- TaNb2TiC4 (P3m1): r2SCAN meta-GGA unit-cell volume 101.5 Å³, number of formula units Z 1, volume per atom 12.68 Å³
- HgV2O6 (Cmce): r2SCAN+D4 unit-cell volume (Z = 4) 511.9 Å³
- Pt4Ag intermetallic (I4/m, no. 87): PET-OMAD-S (machine-learned potential) unit-cell volume (Z = 2) 152.6 Å³
- CuAl5 (P-62m): MACE-MPA-0 (machine-learned potential) unit-cell volume (6 atoms) 93.68 Å³
- W3O5 (P-1): r2SCAN meta-GGA unit-cell volume (32 atoms) 401.3 Å³, volume per atom 12.54 Å³
- NaAgO (F-43m): WC unit-cell volume (Z = 4) 176.0 Å³
- trigonal BaSi2 (P-3m1): DFT (PBE) unit-cell volume 76.62 Å³, number of atoms in the cell 3, volume per atom 25.54 Å³
- MgZrCo intermetallic (Cmcm, no. 63): vdW-DF-cx unit-cell volume 218.6 Å³, number of atoms in the cell 12
- Hg2 Pb2 Se1 Te3 (R-3m, no. 166): PET-MAD-S 1.6 (machine-learned potential) unit-cell volume (hexagonal axes) 729.8 Å³, number of formula units Z 3
- Al6 As5 P1 (P31m, no. 157): r2SCAN+D3(BJ)-ATM unit-cell volume (12 atoms) 266.8 Å³
- AgTlS2 (I-4m2): DFT (PBEsol) unit-cell volume 170.1 Å³, number of atoms in the cell 8
- Li3TmS3 (lithium thulium sulfide) (R-3, no. 148): HSE06 hybrid DFT unit-cell volume (hexagonal axes, Z = 6) 786.7 Å³, volume per atom 18.73 Å³
- CsFeNiSb2 (cesium iron nickel antimonide) (Pmma, no. 51): r2SCAN meta-GGA unit-cell volume 567.8 Å³, number of formula units Z 4, volume per atom 28.39 Å³
- Ca2O (calcium oxide) (R-3m, no. 166): PBE+D3(BJ) unit-cell volume (hexagonal axes) 189.0 Å³, number of atoms in the cell 9
- B2 AlCo (Pm-3m): optB88-vdW unit-cell volume (2 atoms) 23.01 Å³
- Ta3NbCr3 (P-6m2): DFT (PBEsol) unit-cell volume 105.6 Å³, number of atoms in the cell 7
- Pb2TiZrO6 (P4/mmm): DFT (PBEsol) unit-cell volume (10 atoms) 130.9 Å³
- SrIr2Ge2 (I4/mmm): r2SCAN+rVV10 unit-cell volume 187.6 Å³, number of formula units Z 2, volume per atom 18.76 Å³
- CuInO3 (copper indium oxide) (R3m, no. 160): SevenNet-l3i5 (machine-learned potential) unit-cell volume (hexagonal axes) 175.8 Å³, number of formula units Z 3
- Ni3Al9O16 (nickel aluminum oxide) (P1, no. 1): r2SCAN meta-GGA unit-cell volume (Z = 1) 261.8 Å³, volume per atom 9.350 Å³
- Zr3Ir2NiZnAl2 (Amm2): MACE-MPA-0 (machine-learned potential) unit-cell volume 303.3 Å³, number of formula units Z 2
- Ba3Zn2Sn2Pb2 (Cm): HSE06 hybrid DFT unit-cell volume 610.8 Å³, number of formula units Z 2
- C1 Ge2 Sn2 (Cm, no. 8): vdW-DF-C09 unit-cell volume 447.6 Å³, number of atoms in the cell 20, volume per atom 22.38 Å³
- Ti2WAl intermetallic (P4/mmm, no. 123): PET-OMAD-S (machine-learned potential) unit-cell volume 63.09 Å³, number of formula units Z 1, volume per atom 15.77 Å³
- SnPt3Se8 (tin platinum selenide) (C2/m, no. 12): optB88-vdW unit-cell volume (Z = 2) 559.3 Å³, volume per atom 23.30 Å³
- LaYCuGe (lanthanum yttrium copper germanide) (Amm2, no. 38): HSE06 hybrid DFT unit-cell volume (8 atoms) 199.5 Å³, volume per atom 24.94 Å³
- Sb2 Se5 Sn2 (Pnma, no. 62): r2SCAN meta-GGA unit-cell volume 1037 Å³, number of formula units Z 4
- Ni2Si (Fm-3m): DFT (PBE) unit-cell volume (Z = 4) 150.6 Å³
- KTaS2 (potassium tantalum sulfide) (P63/mmc, no. 194): r2SCAN meta-GGA unit-cell volume (Z = 2) 159.2 Å³
- Mg3ZnO4 (magnesium zinc oxide) (Pmmm, no. 47): PET-OMAD-S+D3(BJ) (machine-learned potential) unit-cell volume (8 atoms) 73.92 Å³
- Ge1 S7 V2 (P1, no. 1): r2SCAN+rVV10 unit-cell volume (10 atoms) 187.1 Å³
- Hg4 S1 Se2 Te1 (Cm, no. 8): PET-OMAD-S (machine-learned potential) unit-cell volume 467.9 Å³, number of formula units Z 2